First-principles data

* Ba1 F1 O4 Ru1 [P-1]: r2SCAN main component Vzz of the EFG tensor at Ba 15.5 ×10²¹ V/m², quadrupole asymmetry parameter for barium 0.77, unsigned quadrupole coupling constant (QCC) of Ba 88.7 MHz, highest-frequency Ba NQR line 48.5 MHz, main component Vzz of the EFG tensor at Ru -9.44 ×10²¹ V/m², quadrupole asymmetry parameter for ruthenium 0.25